Calculations on the (201) surface of Y2Pt2In (space group P4/mbm) (ending in Pt over Y) with r2SCAN yield a surface energy of 1.1 J/m².
Calculations on MnCoRhAl (space group F-43m) with r2SCAN yield an absorption of a small sphere in water (400 to 700 nm) of 12 μm²/μm³ and an absorption of a small sphere in water (700 to 1350 nm) of 4.8 μm²/μm³.